Computed values

GFN1-xTB (tight binding) gives NbPt2Se6 [P-3m1] a volume of the conventional unit cell of 164.6 Å³ and a number of formula units Z of 1.

DFT (PBEsol) gives tetragonal RuIrCuAl [P4mm, No. 99] a volume of the unit cell (4 atoms) of 51.94 Å³.

r2SCAN meta-GGA predicts that monoclinic Y2(CN2)3 (yttrium carbodiimide) [C2/m, No. 12] has a unit cell volume (Z = 2) of 280.5 Å³.

DFT (PBEsol) predicts that tetragonal ScNb2Ru3 [P4/mmm, No. 123] has a unit-cell volume (Z = 1) of 93.64 Å³.

r2SCAN+rVV10 gives trigonal NaMgSbCl6 [P-31c, No. 163] a volume of the unit cell of 452.7 Å³ and a number of formula units Z of 2.

vdW-DF2 gives tetragonal ordered In0.75Ga0.25Sb [P-4m2, No. 115] a unit cell volume (8 atoms) of 306.3 Å³.

r2SCANh predicts that wurtzite-stannite Cu2MgSiSe4 has a unit cell volume (16 atoms) of 351.4 Å³ and a volume per atom of 21.96 Å³.

PET-OMat-S (machine-learned potential) gives BaSrMg4In2Ga2 [Amm2] a cell volume V of 549.3 Å³, a number of formula units Z of 2 and a volume per atom of 27.46 Å³.

r2SCAN+U gives triclinic NiCrO3 [P-1, No. 2] a unit cell volume of 95.90 Å³ and a number of formula units Z of 2.

r2SCAN meta-GGA predicts that AgHg2BS4 [I-4] has a cell volume V (16 atoms) of 333.5 Å³.

PET-OMAD-S (machine-learned potential) predicts that half-Heusler NbIrGe has a cell volume V (Z = 4) of 212.5 Å³ and a volume per atom of 17.71 Å³.

DFT (PBE) gives monoclinic ordered In0.5Ga0.5Te0.5Se0.5 [P2/m, No. 10] a conventional cell volume of 318.5 Å³, a number of atoms in the cell of 12 and a volume per atom of 26.55 Å³.

DFT (PBEsol) predicts that Sc4SnGeSe2 [P2/m] has a cell volume (8 atoms) of 168.9 Å³ and a volume per atom of 21.11 Å³.

PET-OMat-S (machine-learned potential) gives rhombohedral Co3Ni3Pt2 [R3m, No. 160] a unit cell volume (hexagonal axes, Z = 3) of 296.2 Å³ and a volume per atom of 12.34 Å³.

MACE-MPA-0 (machine-learned potential) predicts that NaO [P-6m2] has a unit cell volume (4 atoms) of 55.15 Å³.

r2SCAN+D4 predicts that SiI4 [I-43m] has a unit-cell volume (Z = 2) of 503.4 Å³.

r2SCAN meta-GGA predicts that U3TaC4 [P2/c] has a unit cell volume of 225.9 Å³, a number of atoms in the cell of 16 and a volume per atom of 14.12 Å³.

PBE+U predicts that K2MnFeF8 [P21/c] has a unit cell volume (Z = 2) of 359.5 Å³.

r2SCAN meta-GGA gives trigonal RuPtSn2 [P-3m1, No. 164] a unit cell volume (Z = 1) of 78.36 Å³ and a volume per atom of 19.59 Å³.

r2SCAN meta-GGA gives hexagonal SrRh6Ge3Si [P-6m2, No. 187] a volume of the unit cell (11 atoms) of 169.7 Å³.

DFT (PBEsol) predicts that orthorhombic WZrSiGe [Pmm2, No. 25] has a cell volume V (8 atoms) of 133.2 Å³.

DFT (PBE) gives orthorhombic Zr2CN [Imma, No. 74] a volume of the conventional unit cell (Z = 8) of 403.3 Å³.

LAK gives monoclinic LiAlSi2O6 [C2/c, No. 15] a volume of the unit cell (40 atoms) of 392.0 Å³ and a volume per atom of 9.800 Å³.

MACE-MPA-0 (machine-learned potential) gives MoIr3Ni2 [C2/m] a volume of the unit cell (12 atoms) of 163.2 Å³.

MACE-MPA-0 (machine-learned potential) predicts that hexagonal YCuSi [P6_3/mmc, No. 194] has a cell volume V of 111.9 Å³ and a number of formula units Z of 2.

LAK predicts that trigonal RuCu2 [P-3m1, No. 164] has a unit cell volume of 39.18 Å³ and a number of atoms in the cell of 3.

r2SCAN+rVV10 gives Li2Si5O11 [Aem2] a unit cell volume (Z = 4) of 886.3 Å³.

DFT-LDA predicts that rhombohedral PbSrSbBr [R3m, No. 160] has a conventional cell volume (hexagonal axes) of 397.3 Å³ and a number of formula units Z of 3.

DFT (PBE) gives alpha-LiAlO2 [R-3m] a unit cell volume (hexagonal axes, Z = 3) of 99.22 Å³.

r2SCAN meta-GGA gives anti-Ruddlesden-Popper Ca4Sb2O [I4/mmm] a unit cell volume of 359.5 Å³ and a number of formula units Z of 2.

HSE06 hybrid DFT gives orthorhombic CuGaGe2P4 [Pmm2, No. 25] a unit cell volume of 156.2 Å³ and a number of formula units Z of 1.

MACE-MPA-0+D3(BJ) (machine-learned potential) gives triclinic Sr2LaRuO6 [P-1, No. 2] a conventional cell volume of 147.9 Å³ and a number of formula units Z of 1.